ilmenite-type MgSnO3 in R-3, rhombohedral, negative charge carriers (e⁻) by r2SCAN + SOC -> thermoelectric power at room temperature and a carrier density of 1e+18 cm⁻³ -348 uV/K, thermoelectric power at room temperature and a carrier density of 1e+19 cm⁻³ -164 uV/K, thermoelectric power at room temperature and a carrier density of 1e+20 cm⁻³ -46 uV/K
Ca2Bi2O2S3 in C2/m, monoclinic, negative charge carriers (e⁻) by r2SCAN + SOC -> thermoelectric power at room temperature and a carrier density of 1e+18 cm⁻³ -621 uV/K, thermoelectric power at room temperature and a carrier density of 1e+19 cm⁻³ -423 uV/K, thermoelectric power at room temperature and a carrier density of 1e+20 cm⁻³ -225 uV/K, thermoelectric power at room temperature and a carrier density of 1e+21 cm⁻³ -41 uV/K
AgInSe2 in R3m, electrons by r2SCAN + SOC (remark: The undoped crystal's own electrons and holes change the coefficient by 10 μV/K or more up to 10²⁰ per cm³ at 300 K, up to 10²⁰ at 600 K and up to 10²⁰ at 900 K, and the second set's often at heavier doping and lower temperature too. Those values hang on the overlap, and on giving electrons and holes the same relaxation time. r2SCAN can close a real gap. HSE06 gives these bands no gap) -> thermoelectric power at room temperature and a carrier density of 1e+18 cm⁻³ -32 uV/K, thermoelectric power at room temperature and a carrier density of 1e+19 cm⁻³ -32 uV/K, thermoelectric power at room temperature and a carrier density of 1e+20 cm⁻³ -38 uV/K, thermoelectric power at room temperature and a carrier density of 1e+21 cm⁻³ -14 uV/K
Bi2O2(SO4) in C2/c, monoclinic, hole transport by HSE06 + SOC -> thermoelectric power at room temperature and a carrier density of 1e+18 cm⁻³ 614 uV/K, thermoelectric power at room temperature and a carrier density of 1e+19 cm⁻³ 416 uV/K, thermoelectric power at room temperature and a carrier density of 1e+20 cm⁻³ 223 uV/K, thermoelectric power at room temperature and a carrier density of 1e+21 cm⁻³ 64 uV/K
Mg2ZnN2 in C2/m, monoclinic, negative charge carriers (e⁻) by r2SCAN + SOC (remark: The undoped crystal's own electrons and holes change the coefficient by 10 μV/K or more up to 10¹⁸ per cm³ at 900 K, and the second set's often at heavier doping and lower temperature too. Those values hang on the gap, and on giving electrons and holes the same relaxation time. r2SCAN usually makes a gap too narrow. HSE06 gives these bands a gap of 1.71 eV) -> thermoelectric power at room temperature and a carrier density of 1e+18 cm⁻³ -303 uV/K, thermoelectric power at room temperature and a carrier density of 1e+19 cm⁻³ -129 uV/K, thermoelectric power at room temperature and a carrier density of 1e+20 cm⁻³ -35 uV/K
CdGeAsP in I2_12_12_1, orthorhombic, negative charge carriers (e⁻) by HSE06 + SOC -> thermoelectric power at room temperature and a carrier density of 1e+18 cm⁻³ -175 uV/K, thermoelectric power at room temperature and a carrier density of 1e+19 cm⁻³ -55 uV/K
BeCdSn2As4 in I-4, electrons by r2SCAN + SOC (remark: The undoped crystal's own electrons and holes change the coefficient by 10 μV/K or more up to 10¹⁸ per cm³ at 900 K, and the second set's often at heavier doping and lower temperature too. Those values hang on the gap, and on giving electrons and holes the same relaxation time. r2SCAN usually makes a gap too narrow. HSE06 gives these bands a gap of 0.77 eV) -> thermoelectric power at room temperature and a carrier density of 1e+18 cm⁻³ -162 uV/K, thermoelectric power at room temperature and a carrier density of 1e+19 cm⁻³ -107 uV/K, thermoelectric power at room temperature and a carrier density of 1e+20 cm⁻³ -55 uV/K
ReTeS in F-43m, holes by r2SCAN + SOC (remark: The undoped crystal's own electrons and holes change the coefficient by 10 μV/K or more up to 10¹⁹ per cm³ at 300 K, up to 10¹⁹ at 600 K and up to 10²⁰ at 900 K, and the second set's often at heavier doping and lower temperature too. Those values hang on the gap, and on giving electrons and holes the same relaxation time. r2SCAN usually makes a gap too narrow. HSE06 gives these bands a gap of 0.43 eV) -> thermoelectric power at room temperature and a carrier density of 1e+18 cm⁻³ 128 uV/K, thermoelectric power at room temperature and a carrier density of 1e+19 cm⁻³ 216 uV/K, thermoelectric power at room temperature and a carrier density of 1e+20 cm⁻³ 78 uV/K
BaLaCuSe3 in Cmcm, orthorhombic, hole transport by r2SCAN + SOC -> thermoelectric power at room temperature and a carrier density of 1e+18 cm⁻³ 518 uV/K, thermoelectric power at room temperature and a carrier density of 1e+19 cm⁻³ 325 uV/K, thermoelectric power at room temperature and a carrier density of 1e+20 cm⁻³ 163 uV/K, thermoelectric power at room temperature and a carrier density of 1e+21 cm⁻³ 59 uV/K
chalcopyrite CdSnAs2, hole transport by r2SCAN + SOC (remark: The undoped crystal's own electrons and holes change the coefficient by 10 μV/K or more up to 10¹⁹ per cm³ at 300 K, up to 10¹⁹ at 600 K and up to 10²⁰ at 900 K, and the second set's often at heavier doping and lower temperature too. Those values, of which some even have their sign reversed, hang on the gap, and on giving electrons and holes the same relaxation time. r2SCAN usually makes a gap too narrow. HSE06 gives these bands a gap of 0.25 eV) -> thermoelectric power at room temperature and a carrier density of 1e+18 cm⁻³ 34 uV/K, thermoelectric power at room temperature and a carrier density of 1e+19 cm⁻³ 199 uV/K, thermoelectric power at room temperature and a carrier density of 1e+20 cm⁻³ 101 uV/K, thermoelectric power at room temperature and a carrier density of 1e+21 cm⁻³ 42 uV/K
RhAsP in P21/c, electrons by HSE06 + SOC -> thermoelectric power at room temperature and a carrier density of 1e+18 cm⁻³ -706 uV/K, thermoelectric power at room temperature and a carrier density of 1e+19 cm⁻³ -508 uV/K, thermoelectric power at room temperature and a carrier density of 1e+20 cm⁻³ -311 uV/K, thermoelectric power at room temperature and a carrier density of 1e+21 cm⁻³ -128 uV/K
Sc4SeS5 in C2/m, monoclinic, negative charge carriers (e⁻) by HSE06 + SOC -> thermoelectric power at room temperature and a carrier density of 1e+18 cm⁻³ -484 uV/K, thermoelectric power at room temperature and a carrier density of 1e+19 cm⁻³ -286 uV/K, thermoelectric power at room temperature and a carrier density of 1e+20 cm⁻³ -96 uV/K
BaAs2O6 in P-31m, electrons by r2SCAN + SOC -> thermoelectric power at room temperature and a carrier density of 1e+18 cm⁻³ -400 uV/K, thermoelectric power at room temperature and a carrier density of 1e+19 cm⁻³ -210 uV/K, thermoelectric power at room temperature and a carrier density of 1e+20 cm⁻³ -68 uV/K
Li2UO4 in Pnma, orthorhombic, hole transport by HSE06 + SOC (remark: The holes are so heavy that they may hop rather than move in bands, which the calculation assumes) -> thermoelectric power at room temperature and a carrier density of 1e+18 cm⁻³ 738 uV/K, thermoelectric power at room temperature and a carrier density of 1e+19 cm⁻³ 540 uV/K, thermoelectric power at room temperature and a carrier density of 1e+20 cm⁻³ 341 uV/K, thermoelectric power at room temperature and a carrier density of 1e+21 cm⁻³ 145 uV/K
Sr2BiInO6 in P2_1/c, monoclinic, negative charge carriers (e⁻) by HSE06 + SOC -> thermoelectric power at room temperature and a carrier density of 1e+18 cm⁻³ -384 uV/K, thermoelectric power at room temperature and a carrier density of 1e+19 cm⁻³ -196 uV/K, thermoelectric power at room temperature and a carrier density of 1e+20 cm⁻³ -60 uV/K
orthorhombic perovskite BaZrS3, hole transport by r2SCAN + SOC (remark: The undoped crystal's own electrons and holes change the coefficient by 10 μV/K or more up to 10¹⁸ per cm³ at 900 K, and the second set's often at heavier doping and lower temperature too. Those values hang on the gap, and on giving electrons and holes the same relaxation time. r2SCAN usually makes a gap too narrow. HSE06 gives these bands a gap of 1.75 eV) -> thermoelectric power at room temperature and a carrier density of 1e+18 cm⁻³ 639 uV/K, thermoelectric power at room temperature and a carrier density of 1e+19 cm⁻³ 445 uV/K, thermoelectric power at room temperature and a carrier density of 1e+20 cm⁻³ 271 uV/K, thermoelectric power at room temperature and a carrier density of 1e+21 cm⁻³ 119 uV/K